V3C2 (Cmcm, #63); r2SCAN meta-GGA; unit cell volume 194.0 Å³; number of atoms in the cell 20
Lu3ZrAs4 (Cmmm, #65); r2SCAN meta-GGA; unit cell volume (Z = 2) 352.4 Å³
LaB2C (R-3m, #166); HSE06 hybrid DFT; unit cell volume (hexagonal axes, Z = 9) 460.9 Å³
Co7Cu (Fm-3m, #225); r2SCAN meta-GGA; unit cell volume (32 atoms) 348.6 Å³
AcPd2Al (Pnma, #62); r2SCAN meta-GGA; unit cell volume (16 atoms) 340.6 Å³
Li2HCl (R-3m); PET-OMat-S+D3(BJ) (machine-learned potential); unit cell volume (hexagonal axes) 147.3 Å³; number of formula units Z 3
Zn2Sn2As3P (Fmm2); r2SCAN+rVV10; unit cell volume 776.0 Å³; number of formula units Z 4
TiSnS4 (Imma); DFT-LDA; unit cell volume 488.6 Å³; number of formula units Z 4
CdZnSeTe (R3m, #160); DFT (PBEsol); unit cell volume (hexagonal axes) 336.7 Å³; number of formula units Z 3
Co2NiSi2 (Pmma, #51); r2SCAN meta-GGA; unit cell volume 113.0 Å³; number of atoms in the cell 10
fcc Hf; CHGNet 0.3.0 (machine-learned potential); unit cell volume (4 atoms) 89.55 Å³
ZrNiAl (P-62m); r2SCAN meta-GGA; unit cell volume 142.6 Å³; number of formula units Z 3
LaNbO4 (Cmc21, #36); DFT (PBEsol); unit cell volume (Z = 4) 321.9 Å³
LaAg3Si2 (P6/mmm, #191); DFT (PBE); unit cell volume 120.1 Å³; number of formula units Z 1
SnGeC (P3m1, #156); PET-OMat-S (machine-learned potential); unit cell volume (Z = 4) 236.4 Å³
Ag2Se (Pn-3m, #224); r2SCAN meta-GGA; unit cell volume (Z = 2) 179.9 Å³; volume per atom 29.99 Å³
CdTe (Pmmn, #59); r2SCAN+rVV10; unit cell volume 411.7 Å³; number of atoms in the cell 12
ordered Ta0.5Nb0.5C (R-3m, #166); DFT (PBEsol); unit cell volume (hexagonal axes, 12 atoms) 131.8 Å³
C8H12F6N3P (P-1); r2SCAN+rVV10; unit cell volume 557.4 Å³; number of atoms in the cell 60
BN (F-43m, #216); AM05; unit cell volume (8 atoms) 46.86 Å³
CsYRuH6 (F-43m, #216); DFT (PBEsol); unit cell volume 446.6 Å³; number of formula units Z 4
Ag3Sn (P-6m2, #187); DFT-LDA (remark: doubtful); unit cell volume 72.29 Å³; number of formula units Z 1
CaSiO3 (R-3c, #167); r2SCAN meta-GGA; unit cell volume (hexagonal axes, 30 atoms) 414.3 Å³
ScTaO4 (Cmmm, #65); SevenNet-0 (machine-learned potential); unit cell volume 146.9 Å³; number of formula units Z 2